When CdP4 (P21/c) is calculated with HSE, the unit-cell volume is 206.6 Å³ and the number of atoms in the cell is 10. We ran HSE on Al5P3As2 (Cm) and found that its unit-cell volume is 428.9 Å³ and its number of formula units Z is 2. We ran r²SCAN on AlFe$_{3}$ (Fm$\bar{3}$m) and found that its unit-cell volume is 193.6 Å³ and its number of formula units Z is 4. When GaAl4P4As (R3m) is calculated with TM, the unit-cell volume (hexagonal axes, 30 atoms) is 619.3 Å³. We ran r²SCAN on WSrCd$_{2}$O$_{6}$ (C2/m) and found that its unit-cell volume is 276.6 Å³ and its number of formula units Z is 2. We ran r²SCAN on NaNbO3 (R3m) and found that its unit-cell volume (hexagonal axes, Z = 3) is 186.8 Å³ and its volume per atom is 12.45 Å³. When In$_{2}$MgSe$_{2}$Te$_{2}$ (C2) is calculated with MACE-MPA-0 (machine-learned potential), the unit-cell volume is 467.7 Å³ and the number of atoms in the cell is 14. When Hg$_{7}$Cu$_{16}$RbGe$_{7}$PS$_{32}$ (P$\bar{4}$2m) is calculated with r²SCANh, the unit-cell volume (Z = 1) is 1283 Å³. When trigonal Bi$_{2}$Pt (P31m) is calculated with GGA-PBE, the unit-cell volume (Z = 3) is 244.5 Å³ and the volume per atom is 27.16 Å³. We ran r²SCAN on NiSbS (Pmn2$_{1}$) and found that its unit-cell volume is 108.5 Å³ and its number of atoms in the cell is 6. When Mo$_{3}$Se$_{4}$Te$_{2}$ (P3m1) is calculated with HSE06+D3, the unit-cell volume is 200.4 Å³ and the number of formula units Z is 1. We ran r²SCAN on In5AlAsNSb4 (Pm) and found that its unit-cell volume is 349.8 Å³, its number of formula units Z is 1 and its volume per atom is 29.15 Å³. We ran r²SCAN on Zn$_{2}$BeBa$_{3}$Si$_{3}$ (P$\bar{6}$2m) and found that its unit-cell volume is 232.8 Å³, its number of formula units Z is 1 and its volume per atom is 25.87 Å³. We ran r²SCAN+U on Pa$_{4}$MnO$_{10}$ (I4/m) and found that its unit-cell volume (Z = 2) is 390.3 Å³. We ran DFT-LDA on NiMn$_{2}$AuO$_{4}$ (Pmmm) and found that its unit-cell volume is 81.46 Å³ and its number of atoms in the cell is 8. We ran PET-OMat-S (machine-learned potential) on Ag$_{3}$Li (Pm$\bar{3}$m) and found that its unit-cell volume is 68.19 Å³ and its number of atoms in the cell is 4.